Simulation summary

With r2SCAN+U, we obtain for Sr2Cu3O4Cl2 (I4/mmm) an energy above the hull (EAH) of 18 meV/atom and a density ρ of 4.40 g/cm3. Calculations on TlGeI2Br (I4cm) with r2SCAN+rVV10 yield an energy above the hull (EAH) of 55 meV/atom, an atomization energy per atom of 2.68 eV atom⁻¹, a density ρ of 5.54 g/cm3 and a ΔEf with SOC of -0.472 eV atom⁻¹. Calculations on CsNaLiAs (P2_1/m) with r2SCAN+rVV10 yield an energy above the hull (EAH) of 22 meV/atom, an atomization energy per atom of 2.25 eV atom⁻¹ and a density ρ of 3.34 g/cm3. Calculations on K3GaS3 (C2/m) with r2SCAN+rVV10 yield an energy above the hull (EAH) of 0.0 meV/atom, an atomization energy per atom of 3.48 eV atom⁻¹ and a density ρ of 2.40 g/cm3. With r2SCAN+U, we obtain for FeP3O9 (P-1) an energy above the hull (EAH) of 61 meV/atom and a density ρ of 3.07 g/cm3. Measurements on FeP3O9 (amorphous) find a density of 2.8 g/cm³ (melt-quenched glass). With r2SCAN+rVV10, we obtain for C15H12F3N3 (P-1) an energy above the hull (EAH) of 312 meV/atom, an atomization energy per atom of 5.08 eV atom⁻¹ and a density ρ of 1.57 g/cm3. Calculations on perfluoropentacene (C22F14) (P21/c) with r2SCAN+rVV10 yield an energy above the hull (EAH) of 304 meV/atom, an atomization energy per atom of 5.74 eV atom⁻¹ and a density ρ of 2.34 g/cm3. With r²SCAN, we obtain for 3c-Fe7Se8 an energy above the hull (EAH) of 105 meV/atom, an atomization energy per atom of 3.84 eV atom⁻¹ and a density ρ of 6.16 g/cm3. Calculations on ZnMnIn2Br6 (P1) with r2SCAN+U+rVV10 yield an energy above the hull (EAH) of 61 meV/atom and a density ρ of 4.18 g/cm3. Calculations on lead zirconate (Imma) with r²SCAN yield an energy above the hull (EAH) of 47 meV/atom, an atomization energy per atom of 6.10 eV atom⁻¹, a density ρ of 8.13 g/cm3 and a ΔEf with SOC of -2.631 eV atom⁻¹. Experiment gives PbZrO3 (Pbam) a density of 8.3 g/cm³. With r2SCAN+U, we obtain for LiCrSi2O6 (C2/c) an energy above the hull (EAH) of 0.0 meV/atom and a density ρ of 3.43 g/cm3. Calculations on ZnMnTe2 (R3m) with r2SCAN+rVV10 yield an energy above the hull (EAH) of 26 meV/atom, an atomization energy per atom of 3.06 eV atom⁻¹, a density ρ of 5.29 g/cm3 and a ΔEf with SOC of -0.516 eV atom⁻¹. Calculations on CaAu2Cl8 (C2/c) with r2SCAN+rVV10 yield an energy above the hull (EAH) of 0.0 meV/atom, an atomization energy per atom of 2.95 eV atom⁻¹, a density ρ of 4.01 g/cm3 and a ΔEf with SOC of -1.115 eV atom⁻¹. With r2SCAN+rVV10, we obtain for BaSb2S4 (Cmcm) an energy above the hull (EAH) of 102 meV/atom, an atomization energy per atom of 3.79 eV atom⁻¹, a density ρ of 4.70 g/cm3 and a ΔEf with SOC of -0.905 eV atom⁻¹. Calculations on Na2HoErS4 (P2/m) with r²SCAN (remark: 4f levels left out) yield an energy above the hull (EAH) of 0.0 meV/atom and a density ρ of 4.73 g/cm3. Calculations on BaInBi (P3m1) with r2SCAN+rVV10 yield an energy above the hull (EAH) of 48 meV/atom, an atomization energy per atom of 3.24 eV atom⁻¹, a density ρ of 6.87 g/cm3 and a ΔEf with SOC of -0.753 eV atom⁻¹. Calculations on GdAtBr2 (C2/m) with r2SCAN+rVV10 yield an energy above the hull (EAH) of 23 meV/atom, a density ρ of 5.57 g/cm3 and a ΔEf with SOC of -1.775 eV atom⁻¹. With r²SCAN, we obtain for RbK3(SeO4)2 (P-3m1) an energy above the hull (EAH) of 40 meV/atom, an atomization energy per atom of 3.73 eV atom⁻¹ and a density ρ of 3.11 g/cm3. With r2SCAN+U+rVV10, we obtain for Mn2GeCl6 (C2/m) an energy above the hull (EAH) of 53 meV/atom and a density ρ of 3.01 g/cm3. With r²SCAN, we obtain for lithium hydroxide chloride (Pnma) an energy above the hull (EAH) of 2 meV/atom, an atomization energy per atom of 3.75 eV atom⁻¹ and a density ρ of 1.50 g/cm3. Calculations on kyawthuite (bismuth antimonate) with r²SCAN yield an energy above the hull (EAH) of 0.0 meV/atom, an atomization energy per atom of 4.21 eV atom⁻¹, a density ρ of 8.31 g/cm3 and a ΔEf with SOC of -1.429 eV atom⁻¹. Calculations on TaS2Br (Cmcm) with r2SCAN+rVV10 yield an energy above the hull (EAH) of 20 meV/atom, an atomization energy per atom of 5.04 eV atom⁻¹, a density ρ of 6.50 g/cm3 and a ΔEf with SOC of -1.037 eV atom⁻¹. Calculations on Sr2YMn2AlO7 (Ima2) with r2SCAN+U yield an energy above the hull (EAH) of 49 meV/atom and a density ρ of 4.76 g/cm3. Calculations on alpha-Al2O3 (R-3c) with r²SCAN yield an energy above the hull (EAH) of 0.0 meV/atom, an atomization energy per atom of 6.45 eV atom⁻¹ and a density ρ of 3.99 g/cm3. Experiment gives Al2O3 (R-3c) a cohesive energy of 731 kcal/mol (corundum) and a density of 4 g/cm³ (corundum, ruby). With r2SCAN+U, we obtain for MnP4O12 (P2_1) an energy above the hull (EAH) of 41 meV/atom and a density ρ of 2.61 g/cm3. Calculations on C5H6N2S (C2/c) with r2SCAN+rVV10 yield an energy above the hull (EAH) of 157 meV/atom, an atomization energy per atom of 4.73 eV atom⁻¹ and a density ρ of 1.50 g/cm3. Calculations on NiHfSnS3 (Cmcm) with r2SCAN+rVV10 yield an energy above the hull (EAH) of 101 meV/atom, an atomization energy per atom of 5.08 eV atom⁻¹, a density ρ of 6.43 g/cm3 and a ΔEf with SOC of -1.029 eV atom⁻¹. With r2SCAN+rVV10, we obtain for BiCuPdTe3 (P212121) an energy above the hull (EAH) of 41 meV/atom, an atomization energy per atom of 3.33 eV atom⁻¹, a density ρ of 7.85 g/cm3 and a ΔEf with SOC of -0.194 eV atom⁻¹. With r2SCAN+rVV10, we obtain for FrOsCl6 (C2/c) an energy above the hull (EAH) of 0.0 meV/atom, a density ρ of 4.61 g/cm3 and a ΔEf with SOC of -1.182 eV atom⁻¹. Calculations on K3Sm3HfS8 (R-3m) with r2SCAN+rVV10 (remark: 4f levels left out) yield an energy above the hull (EAH) of 16 meV/atom, a density ρ of 4.05 g/cm3 and a ΔEf with SOC of -2.087 eV atom⁻¹. With r2SCAN+rVV10, we obtain for C6H15NO4 (C2) an energy above the hull (EAH) of 193 meV/atom, an atomization energy per atom of 4.16 eV atom⁻¹ and a density ρ of 1.35 g/cm3. Calculations on Rb4CuAgP2 (C2/m) with r2SCAN+rVV10 yield an energy above the hull (EAH) of 1 meV/atom, an atomization energy per atom of 2.62 eV atom⁻¹ and a density ρ of 4.06 g/cm3.